compound & symmetry & system & functional & result \\
\hline
tetragonal Mg$_2$SnSiN$_4$ & I$\bar{4}$2m, No. 121 & under 3 GPa & TPSS & electron effective mass 0.23 electron masses \\
La2Ru3Sn5 & Ibam & - & r2SCAN & electrons per atom (filled shells, La 5d) 2.2; band centre from the Fermi level (filled shells, La 5d) -2.43 eV; electrons per atom (filled shells, La 4f) 0.2; band centre from the Fermi level (filled shells, La 4f) -1.61 eV; electrons per atom (filled shells, Ru 4d) 7.6; band centre from the Fermi level (filled shells, Ru 4d) -1.95 eV \\
monoclinic Ti(H$_2$PO$_4$)(PO$_4$) & P2$_1$/c, No. 14 & - & r²SCAN+rVV10 & electrons per atom (filled shells, Ti 3d) 1.9; band centre from the valence band top (filled shells, Ti 3d) -3.95 eV; electrons per atom (filled shells, H 1s) 0.3; band centre from the valence band top (filled shells, H 1s) -7.94 eV; electrons per atom (filled shells, P 3p) 1.1; band centre from the valence band top (filled shells, P 3p) -5.45 eV \\
TaWN & P4/nmm & - & r2SCAN & shear modulus 192 GPa; Young's modulus 485 GPa; Poisson ratio 0.26; density 16.9 g/cm³; hydrostatic bulk modulus 339 GPa; universal anisotropy index 0.17 \\